DFT results

PET-MAD run on LiFeP (lithium iron phosphide) (space group P4/nmm, no. 129), (001) facet finished: MLIP transition-state energy for N₂ dissociation on MLIP-relaxed structures = 3.88 eV, MLIP molecular adsorption energy of N₂ (MLIP-relaxed structures) = -0.17 eV, MLIP energy of adjacent coadsorbed N₂ fragments (MLIP-relaxed structures) = 2.57 eV